First-principles data

OSi3Ti5 (space group P6_3/mcm, no. 193) | r2SCAN meta-GGA | energy above hull 0.0 meV/atom | cohesive energy 5.79 eV/atom | states at Fermi level 0.53 per eV per atom | unenhanced Sommerfeld coefficient 11.16 mJ/(mol K²) | density 4.64 g/cm³
BiCu2S3 (space group Fdd2) | r2SCAN meta-GGA | energy above hull 62 meV/atom | cohesive energy 3.43 eV/atom | states at Fermi level 0.66 per eV per atom | unenhanced Sommerfeld coefficient 9.30 mJ/(mol K²) | density 5.74 g/cm³ | formation energy with spin-orbit coupling -0.235 eV/atom
Hf2SnTa (space group P4/mmm, no. 123) | r2SCAN meta-GGA | energy above hull 58 meV/atom | cohesive energy 6.22 eV/atom | states at Fermi level 0.55 per eV per atom | unenhanced Sommerfeld coefficient 5.20 mJ/(mol K²) | density 13.21 g/cm³ | formation energy with spin-orbit coupling -0.235 eV/atom
K3Ca4F12 (space group Im-3) | r2SCAN meta-GGA | energy above hull 84 meV/atom | cohesive energy 4.66 eV/atom | states at Fermi level 0.87 per eV per atom | unenhanced Sommerfeld coefficient 39.1 mJ/(mol K²) | density 2.47 g/cm³
NiSiZr4 (space group I422, no. 97) | r2SCAN meta-GGA | energy above hull 42 meV/atom | cohesive energy 5.87 eV/atom | states at Fermi level 0.98 per eV per atom | unenhanced Sommerfeld coefficient 13.80 mJ/(mol K²) | density 6.61 g/cm³
Cu4Ga2Hf3 (space group P-62m, no. 189) | r2SCAN meta-GGA | energy above hull 8 meV/atom | cohesive energy 4.85 eV/atom | states at Fermi level 0.40 per eV per atom | unenhanced Sommerfeld coefficient 8.55 mJ/(mol K²) | density 11.04 g/cm³ | formation energy with spin-orbit coupling -0.363 eV/atom
AuGe2La2Zn (space group Pmm2, no. 25) | r2SCAN meta-GGA | energy above hull 25 meV/atom | cohesive energy 4.28 eV/atom | states at Fermi level 0.53 per eV per atom | unenhanced Sommerfeld coefficient 7.50 mJ/(mol K²) | density 7.99 g/cm³ | formation energy with spin-orbit coupling -0.878 eV/atom
Nb12SbSn3 (space group Pmmm, no. 47) | r2SCAN meta-GGA | energy above hull 1 meV/atom | cohesive energy 5.85 eV/atom | states at Fermi level 1.43 per eV per atom | unenhanced Sommerfeld coefficient 54.1 mJ/(mol K²) | density 8.89 g/cm³ | formation energy with spin-orbit coupling -0.261 eV/atom